LaTi2Zn (P4/mmm, No. 123) / AM05 / formation energy: 0.10 eV per atom
Sc4HfZr3Ir4Co4 (P-43m, No. 215) / PET-OMat-S (machine-learned potential) / volume: 16.8 Å³ per atom
wadeite-type K2TiSi3O9 / r2SCAN meta-GGA / electrons per atom (filled shells, O 2p): 5.1 / band centre from the valence band top (filled shells, O 2p): -2.49 eV
Ag3RuI2Cl6 (C2/m, No. 12) / HSE06 hybrid DFT / theoretical band gap: 0.00 eV